Computed values

Task: estimate the r2SCAN result for RhRuV (P3m1, no. 156).
Answer: energy above the convex hull 45 meV/atom, cohesive energy Ec 5.78 eV atom⁻¹, D(EF) 0.58 per eV per atom, unrenormalized Sommerfeld coefficient γ0 4.08 mJ/(mol K²) and crystal density 10.48 g/cm3